## manganese gallium nitride [Pm-3m]
r²SCAN results
ρ: 6.52 g/cm3
energy relative to competing phases: -13 meV per atom
E_coh: 3.87 eV atom⁻¹
total density of states (TDOS) at E_F: 0.53 per eV per atom

## R-3m NaScO2(10-14) on I4/mmm Ba2ZrS4(001)
r2SCAN+rVV10 with HSE06 band edges results
valence band offset ΔE_v (positive if lower in Ba2ZrS4): -1.18 eV
conduction band offset ΔE_c (positive if lower in Ba2ZrS4): 3.25 eV

## C24H12I4N2 [P-1]
r2SCAN+rVV10 results
mean Bader charge on carbon atoms: 0.04 e
mean Bader charge on nitrogen atoms: -1.32 e
mean Bader charge on iodine atoms: 0.20 e

## BaPdPtAu3 [P-6m2]
r²SCAN results
R at λ = 450 nm: 48 %
R at λ = 550 nm: 48 %
R at λ = 633 nm: 53 %
R at λ = 650 nm: 55 %

## AuIn2S3Cl [R-3m]
r2SCAN shifted to the HSE06 gap results
calculated blueshift of the absorption onset from the bandgap: 0.13 eV
direct absorption edge (α = 10 μm⁻¹): 2.85 eV
direct optical absorption coefficient α at λ = 589 nm: 5.5 per μm
ideal solar conversion efficiency of a 0.5 micron thick PV cell without phonon-assisted absorption: 28.3 %

## Y5Ir2Ag [I4/mcm]
r²SCAN results
density of electronic states at ε_F: 0.65 per eV per atom

## CaZn2WAs4 [I-42m]
HSE06 results
remark: without LO-TO splitting
ω_max(Γ): 271 cm^-1

## YPt3Zn2 [P6/mmm]
r²SCAN results
perceptual lightness L*: 80
color coordinate a*: 1
b* coordinate in CIELAB colour space: -6
metric chroma C*_ab: 6

## NaLiNb2Te4 [P-3m1]
r²SCAN results
m* of holes parallel to the (001) plane: 0.92 m_e
effective mass of holes in the c direction: 0.73 m_e

## Sc2Mo4Cu3C3 [C2/c]
r²SCAN results
density of electronic states at ε_F: 0.50 per eV per atom

## LiCrHfSe4 [P2/m]
HSE06 results
calculated direct gap E_g^dir: 1.49 eV
calculated fundamental gap including spin–orbit effects: 1.28 eV

## ordered Sn0.5Si0.5O2 [C2221]
SevenNet-0+D3(BJ) (machine-learned potential) results
average volume per atom: 15.6 A^3/atom